At the r2SCAN+U, with faces that a learned potential relaxed and DFT didn't level, β-MoFeO₄ shows an E_form of a 5 nm particle from MLFF-relaxed slabs not re-relaxed in DFT of -1.788 eV per atom.

According to rev-vdW-DF2, with faces that a learned potential relaxed and DFT didn't, Sn2As (R-3m) has an E_form of a 5 nm particle from MLFF-relaxed slabs not re-relaxed in DFT of 0.091 eV per atom.